Compound & Symmetry & System & Theory & Median free path (heat carriers) [nm] & Median speed (heat carriers) [km/s] & Median lifetime (heat carriers) [ps] \\
\hline
trigonal Ba$_3$ZnSb$_2$O$_9$ & P$\bar{3}$m1, trigonal & evaluated at temperature T = 600 K & r2SCAN & 11 & 3.0 & 3.4 \\